Simulation summary

Calculations on the ThRh2 (21-30) surface (P63/mmc) with r2SCAN yield a surface energy of 1.38 J/m2.

Calculations on the (100) surface of LaCuOSe (P4/nmm) (8.0 Å film) with SevenNet-l3i5+D3(BJ) (machine-learned potential) yield a surface energy of 1.00 J/m2.

Calculations on the SC16 gallium arsenide (110) surface (film 9.7 angstroms in thickness) with PET-OMAD-S+D3(BJ) (machine-learned potential) yield a surface energy of 1.05 J/m2. Experimentally, GaAs (zinc-blende, F-43m) has a surface energy of 0.86 J/m² ((110) face).

With r2SCAN+rVV10, we obtain for the Ca2Pd2Cd (100) surface (P4/mbm) (differently terminated) a surface energy of 1.05 J/m2.

With r2SCAN, we obtain for the C49 zirconium disilicide (001) surface (film 11.0 angstroms in thickness) (remark: doubtful: it includes the strain energy of another functional's geometry) a surface energy of 1.53 J/m2.

With r2SCAN+rVV10, we obtain for the ZrVAs (110) surface (I4/mmm) a surface energy of 1.98 J/m2.

With PBE, we obtain for the CoMn (10-10) surface (R-3m) (film 4.9 angstroms in thickness) (remark: doubtful: it includes the strain energy of another functional's geometry) a surface energy of 3.17 J/m2.

With r2SCAN+rVV10, we obtain for the PdWS2 (10-13) surface (P63mc) (remark: perhaps lowered by a distortion) a surface energy of 1.07 J/m2.

With r2SCAN+rVV10, we obtain for the (001) surface of HfHg (P4/mmm) a surface energy of 2.04 J/m2.

With r2SCAN, we obtain for the LiY2CI2 (0001) surface (P-3m1) a surface energy of 0.35 J/m2.

Calculations on the tetragonal lanthanum dicarbide (110) surface (I4/mmm) (film 14.0 angstroms in thickness) with PBE yield a surface energy of 0.54 J/m2.

With r2SCAN+rVV10, we obtain for the VRh3 (100) surface (Pm-3m) a surface energy of 3.22 J/m2.